Computed values

Q: What does r²SCAN give for In1 Rh2 Sn1 Sr1 in #129?
A: The single-crystal elastic constant C11 is 132 GPa, the single-crystal elastic constant C12 is 63.5 GPa, the single-crystal elastic constant C13 is 86.0 GPa, the single-crystal elastic constant C33 is 135 GPa, the single-crystal elastic constant C44 is 30.4 GPa and the single-crystal elastic constant C66 is 36.1 GPa.

Q: What does r²SCAN give for YZr2 in Cmcm?
A: The single-crystal elastic constant C11 is 124 GPa, the single-crystal elastic constant C12 is 48.8 GPa, the single-crystal elastic constant C13 is 40.2 GPa, the single-crystal elastic constant C22 is 94.3 GPa, the single-crystal elastic constant C23 is 47.7 GPa and the single-crystal elastic constant C33 is 135 GPa.

Q: What does r²SCAN give for Mo1 Ru1 V6 in #38?
A: The single-crystal elastic constant C44 is 50.3 GPa, the single-crystal elastic constant C55 is 18.6 GPa and the single-crystal elastic constant C66 is 100 GPa.

Task: estimate the r²SCAN+rVV10 result for anticotunnite dirubidium sulfide.
Answer: single-crystal elastic constant C44 5.8 GPa, single-crystal elastic constant C55 9.5 GPa and single-crystal elastic constant C66 10.1 GPa

Task: estimate the r²SCAN result for C6 F6 Na4 O12 Sn4 in #2.
Answer: single-crystal elastic constant C24 2.0 GPa, single-crystal elastic constant C25 2.2 GPa, single-crystal elastic constant C26 0.8 GPa, single-crystal elastic constant C34 2.9 GPa, single-crystal elastic constant C35 6.0 GPa and single-crystal elastic constant C36 1.6 GPa

Task: estimate the r²SCAN result for Ag1 O24 P6 Ti4 in #2.
Answer: single-crystal elastic constant C11 131 GPa, single-crystal elastic constant C12 7.8 GPa, single-crystal elastic constant C13 59.1 GPa, single-crystal elastic constant C22 133 GPa, single-crystal elastic constant C23 60.4 GPa and single-crystal elastic constant C33 134 GPa

Q: What does r²SCAN+rVV10 give for Ba1 Ca1 Cu1 Ga1 in #160?
A: The single-crystal elastic constant C11 is 50.4 GPa, the single-crystal elastic constant C12 is 16.2 GPa, the single-crystal elastic constant C13 is 13.9 GPa, the single-crystal elastic constant C33 is 19.9 GPa, the single-crystal elastic constant C44 is 5.2 GPa and the single-crystal elastic constant C14 is 2.3 GPa.

Task: estimate the r²SCAN result for pseudocubic Si3P4 in #215.
Answer: single-crystal elastic constant C11 137 GPa, single-crystal elastic constant C12 49.0 GPa and single-crystal elastic constant C44 77.0 GPa

Q: What does r²SCAN give for La2Ti4O11 in C2/c?
A: The single-crystal elastic constant C44 is 67.6 GPa, the single-crystal elastic constant C55 is 70.7 GPa, the single-crystal elastic constant C66 is 64.0 GPa, the single-crystal elastic constant C15 is 11.7 GPa, the single-crystal elastic constant C25 is -10.5 GPa and the single-crystal elastic constant C35 is -13.3 GPa.

Q: What does r²SCAN+rVV10 and r²SCAN give for Ba2MgAsP in Cmc21?
A: The single-crystal elastic constant C44 is 20.7 GPa, the single-crystal elastic constant C55 is 32.8 GPa and the single-crystal elastic constant C66 is 30.4 GPa.

Q: What does r²SCAN+U give for Ga2 Mn1 Mo1 O8 in #65?
A: The single-crystal elastic constant C11 is 578 GPa, the single-crystal elastic constant C12 is 29.2 GPa, the single-crystal elastic constant C13 is 132 GPa, the single-crystal elastic constant C22 is 271 GPa, the single-crystal elastic constant C23 is 140 GPa and the single-crystal elastic constant C33 is 485 GPa.

Task: estimate the r²SCAN result for Au3 La2 Rh2 in #12.
Answer: single-crystal elastic constant C11 146 GPa, single-crystal elastic constant C12 86.5 GPa, single-crystal elastic constant C13 93.3 GPa, single-crystal elastic constant C22 128 GPa, single-crystal elastic constant C23 88.8 GPa and single-crystal elastic constant C33 125 GPa

Q: What does r²SCAN give for KHCO2 (potassium methanoate) in #63?
A: The single-crystal elastic constant C44 is 9.6 GPa, the single-crystal elastic constant C55 is 7.9 GPa and the single-crystal elastic constant C66 is 13.8 GPa.

Q: What does r²SCAN give for N1 Sc4 Se3 in #65?
A: The single-crystal elastic constant C44 is 62.7 GPa, the single-crystal elastic constant C55 is 90.7 GPa and the single-crystal elastic constant C66 is 58.2 GPa.

Q: What does r²SCAN+rVV10 give for AgC6F5 ((pentafluorophenyl)silver(I)) in #63?
A: The single-crystal elastic constant C44 is 6.3 GPa, the single-crystal elastic constant C55 is 3.7 GPa and the single-crystal elastic constant C66 is 11.6 GPa.

Q: What does r²SCAN give for Ni8 P2 Zn1 in #2?
A: The single-crystal elastic constant C24 is -1.5 GPa, the single-crystal elastic constant C25 is -10.9 GPa, the single-crystal elastic constant C26 is 11.9 GPa, the single-crystal elastic constant C34 is 11.3 GPa, the single-crystal elastic constant C35 is 14.8 GPa and the single-crystal elastic constant C36 is -0.6 GPa.

Task: estimate the r²SCAN+U result for Fe1 O24 P6 Ti4 in #2.
Answer: single-crystal elastic constant C24 -11.0 GPa, single-crystal elastic constant C25 -8.7 GPa, single-crystal elastic constant C26 -31.4 GPa, single-crystal elastic constant C34 -11.7 GPa, single-crystal elastic constant C35 -21.3 GPa and single-crystal elastic constant C36 -14.4 GPa

Task: estimate the r²SCAN+rVV10 result for Ba1 Mn1 Se2 in #14.
Answer: single-crystal elastic constant C46 2.4 GPa

Task: estimate the r²SCAN result for ScCuAl in P-62m.
Answer: single-crystal elastic constant C11 183 GPa, single-crystal elastic constant C12 43.6 GPa, single-crystal elastic constant C13 96.9 GPa, single-crystal elastic constant C33 109 GPa and single-crystal elastic constant C44 95.5 GPa

Task: estimate the r²SCAN+rVV10 result for C4H4BrN2O3Rb in P21/c.
Answer: single-crystal elastic constant C44 7.0 GPa, single-crystal elastic constant C55 7.6 GPa, single-crystal elastic constant C66 14.7 GPa, single-crystal elastic constant C15 -5.3 GPa, single-crystal elastic constant C25 -1.9 GPa and single-crystal elastic constant C35 0.3 GPa

Q: What does r²SCAN give for In1 Pt5 Si1 in #123?
A: The single-crystal elastic constant C11 is 302 GPa, the single-crystal elastic constant C12 is 214 GPa, the single-crystal elastic constant C13 is 162 GPa, the single-crystal elastic constant C33 is 316 GPa, the single-crystal elastic constant C44 is 72.5 GPa and the single-crystal elastic constant C66 is 122 GPa.

Q: What does r²SCAN+U give for Cr2 Fe1 K1 O8 in #12?
A: The single-crystal elastic constant C44 is 19.6 GPa, the single-crystal elastic constant C55 is 12.0 GPa, the single-crystal elastic constant C66 is 24.9 GPa, the single-crystal elastic constant C15 is -8.4 GPa, the single-crystal elastic constant C25 is -4.3 GPa and the single-crystal elastic constant C35 is -2.8 GPa.